Computed values

CoPtPdNi in P2/m
functional: PBEsol
cell volume V: 51.54 Å³
number of formula units Z: 1

CrB-type niobium monoboride
functional: PBE
cell volume V (8 atoms): 91.64 Å³

ScIn3S6 in R3
functional: r²SCAN
cell volume V (hexagonal axes, 30 atoms): 661.5 Å³
volume per atom: 22.05 Å³

LuB3O6 in Ibam
functional: r²SCAN
cell volume V (40 atoms): 380.0 Å³
volume per atom: 9.500 Å³

ScMoGe in P-62m
functional: r²SCAN
cell volume V: 157.4 Å³
number of atoms in the cell: 9

LiMn2SbN in P4/mmm
functional: r²SCAN
cell volume V (5 atoms): 70.20 Å³

KMn4F12 in R-3
functional: r²SCAN+U
cell volume V (hexagonal axes, 51 atoms): 745.6 Å³

NaLi3B4C4 in P-6m2
functional: PBEsol
cell volume V: 98.13 Å³
number of atoms in the cell: 12

Ta5Cr2 in R-3m
functional: optPBE-vdW
cell volume V (hexagonal axes): 345.4 Å³
number of formula units Z: 3

Mg2TaN3 in Cmc2_1
functional: r²SCAN+D3(BJ)-ATM
cell volume V (24 atoms): 313.4 Å³
volume per atom: 13.06 Å³

NaCl-type lutetium(III) nitride
functional: PET-OMat-S (machine-learned potential)
cell volume V (Z = 4): 107.4 Å³
volume per atom: 13.43 Å³

RbScZnCl6 in P312
functional: SevenNet-l3i5+D3(BJ) (machine-learned potential)
cell volume V (Z = 1): 256.4 Å³
volume per atom: 28.49 Å³